Ba₂MgAs₂ [Cmc2₁], substitutional oxygen impurity at the arsenic site, 4a (0, 0.17, 0.71), allowed μ_i giving the lowest defect ΔH_f by r²SCAN+rVV10 with HSE06 band edges => formation energy with Fermi level in mid gap 1.67 eV
Sb₄(P₂Se₆)₃ [P2₁/c], missing selenium atom, Wyck. 4e, frac. coords 0.13 0.15 0.06, defect's lowest-energy growth limit by r²SCAN+rVV10 with HSE06 band edges => formation energy with Fermi level in mid gap 0.58 eV
Zn₃In₂Se₆ [R3], missing indium atom, 3a (0, 0, 0.5), allowed μ_i giving the lowest defect ΔH_f by r²SCAN+rVV10 with HSE06 band edges (remark: further charges may be stable) => formation energy with Fermi level in mid gap 2.05 eV
lead sesquioxide (Pb₂O₃) [P2₁/c], substitutional fluorine impurity at the oxygen site, Wyckoff position 4e at (0.37, 0.13, 0.76), chemical potentials fixed by the host's decomposition products by r²SCAN with HSE06 band edges (remark: further charges may be stable) => formation energy with Fermi level in mid gap 0.33 eV
hafnium tetraiodide (HfI₄) [C2/c], substitutional scandium impurity at the hafnium site, under the most favorable growth conditions for the defect by r²SCAN+rVV10 with HSE06 band edges (remark: further charges may be stable) => formation energy with Fermi level in mid gap 1.14 eV
zirconium germanate (ZrGeO₄) [I4₁/a], interstitial zirconium, under the most favorable growth conditions for the defect by r²SCAN with HSE06 band edges (remark: further charges may be stable) => formation energy with Fermi level in mid gap 4.57 eV
SrCaSe₂ [P4/nmm], missing selenium atom, Wyckoff position 2c at (0.25, 0.25, 0.38), growth conditions giving the defect its lowest formation energy by r²SCAN+rVV10 with HSE06 band edges (remark: further charges may be stable) => formation energy with Fermi level in mid gap -0.44 eV
MgCd₃S₄ [P4̄3m], substitutional erbium impurity at the cadmium site, under the most favorable growth conditions for the defect by r²SCAN+rVV10 with HSE06 band edges => formation energy with Fermi level in mid gap 0.41 eV
YPSe₃S [P1̄], missing sulfur atom, under the most favorable growth conditions for the defect by r²SCAN+rVV10 with HSE06 band edges (remark: further charges may be stable) => formation energy with Fermi level in mid gap 1.23 eV
Na2PtH6 [Fm-3m], H vacancy, in equilibrium with the phases into which the crystal would decompose by r²SCAN with HSE06 band edges => formation energy with Fermi level in mid gap 0.95 eV
Zn2SnSiAs4 [I-4], Li on Zn's site, site 2c at 0 0.5 0.25, in the growth that favours it most by r²SCAN with HSE06 band edges => formation energy with Fermi level in mid gap 0.11 eV
Hg₃CdS₄ [I4̄2m], hydrogen interstitial defect, under the most favorable growth conditions for the defect by r²SCAN+rVV10 with HSE06 band edges => formation energy with Fermi level in mid gap 0.52 eV
Cu2ZnSiS4 [Pc], interstitial H, in the growth that favours it most by r²SCAN with HSE06 band edges => formation energy with Fermi level in mid gap 1.86 eV
magnesium telluromolybdate (MgMoTeO₆) [P2₁2₁2], substitutional antimony impurity at the tellurium site, under the most favorable growth conditions for the defect by r²SCAN+rVV10 with HSE06 band edges (remark: further charges may be stable) => formation energy with Fermi level in mid gap 1.57 eV
InAl7N8 [Cm], Si on Al's site, site 4b at 0.25 0.25 0.5, in equilibrium with the phases into which the crystal would decompose by r²SCAN with HSE06 band edges => formation energy with Fermi level in mid gap -0.02 eV
stannite CZTS, missing copper atom, under the most favorable growth conditions for the defect by r²SCAN with HSE06 band edges => formation energy with Fermi level in mid gap 0.51 eV